Simulation summary

Calculations on Ni2PtF8 (C2/m) with HSE06 yield a calculated band gap Eg of 4.2 eV.
Calculations on ZrTiPd (P4/nmm) (+0.8% biaxial strain in the (001) plane) with HSE06 yield a cell volume per atom of 18 Å³ per atom.
Calculations on Mg4HgAl2Te8 (I-4m2) with r2SCAN+rVV10 yield a ρ of 4.62 g/cm^3, an energy above the lowest-energy combination of other phases of 35 meV per atom and a cohesive energy per atom of 3.09 eV/atom.
Calculations on KYbBi (P4/nmm) with r2SCAN+rVV10 shifted to the HSE06 gap yield an ordinary index no at 589 nm (E ⊥ c) of 2.82 and a refractive index along the c axis at 589 nm of 2.65.
Calculations on Ba2NbO4 (I4/mmm) with r2SCAN yield a ρ of 6.36 g/cm^3, an energy above the lowest-energy combination of other phases of 5 meV per atom, a cohesive energy per atom of 6.13 eV/atom and a DOS(EF) of 0.27 per eV per atom.
With HSE06, we obtain for Sc2TiRh3 (Cmmm) a calculated band gap Eg of 0.0 eV.
With r2SCAN, we obtain for Dy3GaO6 (Cmc21) a Fröhlich coupling constant α for electrons of 1.78, an electron polaron binding energy Ep of 121 meV, an electron polaron effective mass of 0.63 m_e, a valence-band Fröhlich constant of 4.55, a binding energy of the hole polaron of 321 meV and an effective LO phonon energy ħω_LO of 66 meV.
Calculations on Sr6As3N (P21/c) with r2SCAN+rVV10 yield an E_above_hull of 64 meV per atom, a cohesive energy per atom of 3.75 eV/atom and a ρ of 4.18 g/cm^3.
With Boltzmann equation in r2SCAN+U, we obtain for Fe2Al2Sb2O9 (Pbam) a relative coherence contribution to the lattice thermal conductivity at room temperature (r2SCAN+U) of 4.82 % and a mode-averaged phonon linewidth normalized by frequency at room temperature in r2SCAN with a Hubbard U correction of 1.4 %.
Calculations on Sr2BiInO6 (P21/c) (at 300 kelvin) with r2SCAN yield a κL of 3.5 W/m-K, an isotopically pure lattice thermal conductivity of 3.5 W/m-K, a polycrystalline lattice thermal conductivity (100 nm grain size) of 2.5 W/m-K, a lattice thermal diffusivity of 1.4 mm²/s, a constant-volume heat capacity of 2.44 MJ/(m³ K) and a heat-capacity-weighted anharmonic linewidth (% of frequency) of 3.3.
Calculations on W2Ga3Al4 (C2/m) with r2SCAN yield a plasma energy of 3.11 eV, an rms electron group velocity at EF of 4.78 ×10⁵ m/s, a ρ0λ product of 26.1 ×10⁻¹⁶ Ω m², a lowest Drude plasma frequency of 2.90 eV, a plasma frequency along the direction where it is highest of 3.32 eV and a figure of merit ρλ along the optimal transport axis of 23.9 ×10⁻¹⁶ Ω m².
Calculations on a carbon substitutional on oxygen neighboring a nitrogen substitutional on oxygen in baddeleyite-type HfO2 with r2SCAN (remark: a level of C_O–N_O may be missing) yield a (2+/3+) defect level above the top of the valence band of 2.10 eV, a (+/2+) defect level above the top of the valence band of 2.48 eV and a (3-/+) defect level above the top of the valence band of 2.90 eV.